When electrons in Rb2Se2 (P-62m) is calculated with HSE06 with spin–orbit coupling, the Seebeck coefficient at 300 K (doping 1e+18 per cm³) is -467 μV/K, the Seebeck coefficient at 300 K (doping 1e+19 per cm³) is -274 μV/K, the Seebeck coefficient at 300 K (doping 1e+20 per cm³) is -116 μV/K and the Seebeck coefficient at 300 K (doping 1e+21 per cm³) is -57 μV/K.
When tetragonal Si₂H₆Se (P4₃2₁2, No. 96) is calculated with r²SCAN+rVV10, the nearest neighbours (Si–H) is 1.48 Å and the nearest neighbours (Si–Se) is 2.29 Å.
We ran r2SCAN meta-GGA on the (001) surface of Sc4C2As (Cmcm) (ending in ScAs over Sc and, on the other side, ending in Sc over C) and found that its mean surface energy is 1.45 J/m² and its mean tensile surface stress averaged over directions is 0.8 N/m.
We ran r²SCAN+rVV10 on C24H16Cd2N18 (P-1) and found that its bulk over shear modulus is 2.29, its longitudinal sound speed is 3.18 km/s, its transverse sound speed is 1.67 km/s, its mean sound speed is 1.87 km/s, its Debye temperature is 254 K and its minimum lattice thermal conductivity is 0.76 W/(m K).